Simulation summary

## CuNa2SiO4 in P42/m, No. 84
a test of r2SCAN+U's magnetic order (no splitting calculated) results
remark: not an altermagnet
mean AM spin splitting at the HSE06 level: 0.000 eV

## Fe7O8 in P-1
a test of r2SCAN+U's magnetic order (no splitting calculated) results
remark: not an altermagnet
mean AM spin splitting at the HSE06 level: 0.000 eV